Calculated properties

Calculations on TiMnRhGa (I-4m2) with r²SCAN yield a largest spin magnetic moment in an atom-centered sphere of 3.64 μB.
Calculations on TiTaMnFe (P4mm) with r²SCAN yield an unscreened Drude plasma energy of 3.52 eV, a minimum unscreened ħω_p over polarizations of 3.05 eV, a lowest volume plasmon energy E_p of 16.79 eV, a solar absorptance at zero transmittance of 44 %, a fraction of daylight transmitted by a 10-nm-thick film of 12 % and a hyperbolic window width of 0.00 eV.
Calculations on Ho(SeO3)Cl (Pnma) with r²SCAN yield a stiffness matrix element C44 of 21.5 GPa, a stiffness matrix element C55 of 40.6 GPa and a stiffness matrix element C66 of 6.5 GPa.
With GGA-PBEsol, we obtain for MoRh6Ga (P4/mmm) a N(E) within ~0.4 eV of E_F of 0.734 states/eV per atom, a G_VRH of 141.4 GPa, a VRH Young's modulus of 361.9 GPa, an elastic stiffness constant C11 of 492.9 GPa, an elastic stiffness constant C12 of 115.8 GPa and an elastic stiffness constant C13 of 205.1 GPa.
With r²SCAN, we obtain for Y4AuS3 (Cmmm) a ħω_p of 3.25 eV, an rms electron group velocity at E_F of 3.89 ×10⁵ m/s, a bulk resistivity × electron mean free path of 20.1 ×10⁻¹⁶ Ω m², an ω_p,min of 2.87 eV, a largest intraband plasma frequency of 3.61 eV and a resistivity–mean free path product along the best axis of 17.7 ×10⁻¹⁶ Ω m².
With r²SCAN, we obtain for YSc5Mg6 (Immm) a shear modulus of 31.5 GPa, a modulus of elasticity in tension of 78.1 GPa, a negative ratio of transverse to axial strain of 0.24, a volumetric mass density of 2.64 g cm⁻³, an incompressibility K of 50.2 GPa and a universal anisotropy index (5G_V/G_R + K_V/K_R − 6) of 3.1.
With GGA-PBEsol, we obtain for Rb2YScSe4 (P2/m) (remark: doubtful) an average electron effective mass of 0.59 m_0.
With r2SCAN shifted to the HSE06 gap, we obtain for YScSe3 (Pnma) a calculated offset of the absorption onset above the band gap of 0.36 eV, an optical absorption edge at 10 μm⁻¹ (direct transitions only) of 2.77 eV, a direct absorption coefficient at 589 nm of 0.00 per μm and a theoretical maximum power conversion efficiency of a 0.5 μm thick solar cell from direct absorption of 10.9 %.
Calculations on KNaPdTe2 (Cmc2_1) with r2SCAN + spin-orbit coupling yield a magnitude of the valence-band spin splitting of 67 meV, a linear-in-k valence-band spin-splitting parameter of 0.54 eV Å and a spin splitting Δ_CB of 34 meV.
Calculations on ZnSe (+2.25% [110]/[001] shear strain) with sX-LDA yield a calculated minimum direct band gap of 2.227 eV. Measurements on unstrained ZnSe (cubic, F-43m) find a band gap of 2.67 eV (300 K).
With r²SCAN, we obtain for LaCoPO (P4/nmm) a d(log moment)/d(log volume) of 0.66 and an incompressibility K of 107 GPa.
Calculations on VS (Cmcm) with r²SCAN yield a mean coefficient of linear thermal expansion at 1000 K of 11.4 10⁻⁶/K and a mean coefficient of linear thermal expansion at 1300 K of 11.5 10⁻⁶/K.
With r2SCAN+U, we obtain for Ba4CeMn3O12 (R-3m) (at 600 K) a 50% quantile of the κ_L-weighted phonon frequency distribution for a 100 nm grain size of 84 cm-1 and a 90% quantile of the κ_L-weighted phonon frequency distribution for a 100 nm grain size of 344 cm-1.
Calculations on Ca3NiZn (C2/m) with r²SCAN yield a cell volume per atom of 26.5 Å³/atom.
Calculations on Sr3MgGeN4 (Pnna) with r²SCAN yield a square root of the a-axis mean-square displacement of Sr at 298 K of 0.083 angstrom, an rms displacement of Sr along the b axis at 298 K of 0.091 angstrom, a √⟨u_c²⟩ of Sr at 298 K of 0.089 angstrom, a square root of the a-axis mean-square displacement of Mg at 298 K of 0.077 angstrom, an rms displacement of Mg along the b axis at 298 K of 0.069 angstrom and a √⟨u_c²⟩ of Mg at 298 K of 0.085 angstrom.
With GGA-PBEsol, we obtain for the point defect Fe(Cu) (site 1 of 2) in Cu (C2/m) (substituted fraction x = 1/27) a substitution energy E_sub of 0.85 eV.
With r2SCAN+U, we obtain for TlMn(CO3)2 (P-1) a hull distance of 0.0 meV atom⁻¹, a volumetric mass density of 4.84 g cm⁻³ and a formation energy per atom including spin-orbit coupling of -1.564 eV/atom.
With r²SCAN, we obtain for the SrAu2Al2 (112) surface (P4/nmm) (terminated by AuAl over Sr2Au2Al2) a directionally averaged tensile surface stress of 0.7 N/m.
With HSE, we obtain for LiLu2FeO6 (R-3) (moments aligned in the same direction) a max. atomic spin moment m_s of 2.653 μB.
Calculations on K3Cu3As2 (R-3m) with r²SCAN yield an average on-site force constant of K of 31 N/m, an average on-site force constant of Cu of 78 N/m and an average on-site force constant of As of 129 N/m.
Calculations on Ta2Ni3Pd4 (C2/m) with r²SCAN yield an EFG V_zz (Ta) of 5.36 ×10²¹ V/m², a quadrupole asymmetry parameter for tantalum of 0.47, a magnitude of C_Q(Ta) of 411 MHz and a highest zero-field quadrupole resonance frequency of the Ta nuclei of 85.9 MHz.
Calculations on RbAuTeSe2 (C2/c) with r²SCAN yield an average electron effective mass of 0.43 m_0.
Calculations on Hf5NbC5 (C2/m) with r²SCAN yield a stiffness matrix element C44 of 148 GPa, a stiffness matrix element C55 of 161 GPa, a stiffness matrix element C66 of 149 GPa, a stiffness matrix element C15 of -3.9 GPa, a stiffness matrix element C25 of 2.1 GPa and a stiffness matrix element C35 of 2.7 GPa.
With r2SCAN+U, we obtain for V2MoO6 (P2_1/c) a bulk modulus B of 241 GPa.
With GGA-PBEsol, we obtain for Ga3AlAs4 (R3m) a min. optical phonon freq. at Γ (imag. as negative) of 48.63 cm-1, an orientation-averaged phonon thermal conductivity at 300 K of 29.15 W/m-K, a lattice thermal conductivity perpendicular to the c axis at 300 K of 31.68 W/m-K and a lattice thermal conductivity (κ_xx + κ_yy + κ_zz)/3 at 300 K with one isotope per element of 29.57 W/m-K.
With r²SCAN, we obtain for Zr3Ir4Ge2Si2 (Immm) a mean imaginary dielectric constant ε₂ due to interband transitions at wavelengths of 800 to 2500 nm of 21.
Calculations on K3Ca2PaS6 (C2/m) with r2SCAN+rVV10 yield an average Bader charge of K of 0.80 e, an average Bader charge of Ca of 1.52 e, an average Bader charge of Pa of 2.37 e and an average Bader charge of S of -1.30 e.
With r2SCAN+rVV10, we obtain for Li16V3S11 (R-3m) a total magnetic moment per atom of 0.00 μ_B/atom.
Calculations on CsRb3Au2P2 (Pm) with r2SCAN+rVV10 yield a hull distance of 6 meV atom⁻¹, a cohesive energy of 2.81 eV/atom, a volumetric mass density of 5.63 g cm⁻³ and a formation energy per atom including spin-orbit coupling of -0.557 eV/atom.
Calculations on orthorhombic Cu3Ge(001)/hexagonal WN(10-10), coincidence cell 2 with r2SCAN+rVV10 yield a work of interfacial separation of 1.11 J/m2, a smallest cross-interface atomic separation of 1.99 angstrom and a work function difference (Cu3Ge minus WN) of -0.401 eV.
With rSCAN, we obtain for CsKNaSb (P-3m1) (-4.5% uniaxial strain along [11-20], other dimensions held) a calculated minimum direct band gap of 0.752 eV.
Calculations on NH4CH2NS2 (Cc) with HSE yield a calculated minimum direct energy gap of 3.91 eV and a calculated band gap including spin-orbit coupling of 3.73 eV.